First-principles data

Y6Ge2TeS3 (#12) was studied in r2SCAN, where its band center ε_5s − E_F of occupied Te states equals -12.63 eV, its Te 5p orbital occupancy per atom equals 4.5, its band center ε_5p − E_F of occupied Te states equals -4.21 eV, its S 3p orbital occupancy per atom equals 4.7 and its band center ε_3p − E_F of occupied S states equals -4.99 eV.

La2Ni3ZnAs4 (#115) was studied in r2SCAN, where its band center ε_3d − E_F of occupied Zn states equals -8.34 eV, its As 4s orbital occupancy per atom equals 1.6, its band center ε_4s − E_F of occupied As states equals -11.85 eV, its As 4p orbital occupancy per atom equals 3.8 and its band center ε_4p − E_F of occupied As states equals -4.20 eV.

Within r2SCAN, InCr5Se8 (#216) is found to have a band center ε_4p − E_F of occupied Se states of -3.45 eV.

Within r²SCAN+rVV10, La4SbSe2S (#74) is found to have a band center ε_5p − E_F of occupied Sb states of -2.51 eV, a Se 4p orbital occupancy per atom of 4.5, a band center ε_4p − E_F of occupied Se states of -4.33 eV, a S 3p orbital occupancy per atom of 4.6 and a band center ε_3p − E_F of occupied S states of -4.55 eV.

Within r²SCAN+rVV10, La6Bi2TeSe3 (C2/m) is found to have a band center ε_6p − E_F of occupied Bi states of -2.26 eV, a Te 5s orbital occupancy per atom of 1.6, a band center ε_5s − E_F of occupied Te states of -12.08 eV, a Te 5p orbital occupancy per atom of 4.4, a band center ε_5p − E_F of occupied Te states of -3.79 eV and a Se 4p orbital occupancy per atom of 4.5.

Within r²SCAN+rVV10, RbRhPuS3 (P21/m) is found to have a band center ε_5f − E_F of occupied Pu states of -1.23 eV, a S 3p orbital occupancy per atom of 4.5 and a band center ε_3p − E_F of occupied S states of -3.47 eV.

Within r2SCAN, Sr2Pd4InAs3 (#115) is found to have a band center ε_4s − E_F of occupied As states of -11.35 eV, an As 4p orbital occupancy per atom of 3.8 and a band center ε_4p − E_F of occupied As states of -3.51 eV.

Within r²SCAN+rVV10, GeTe (germanium telluride) (#166) is found to have a band center ε_5p − E_F of occupied Te states of -3.61 eV.